Simulation summary

Crystal, Space group, Method, Result
MgPbSeTe, P63mc, HSE06, unit cell volume (Z = 2) 258.5 Å³
ZnCdRb2F6, Fm-3m, GAM, unit cell volume 657.4 Å³; number of formula units Z 4; volume per atom 16.43 Å³
RaNiO2, Cmcm, r2SCAN+U, unit cell volume (16 atoms) 267.5 Å³
cryolite (AlNa3F6), -, LAK, unit cell volume (20 atoms) 225.2 Å³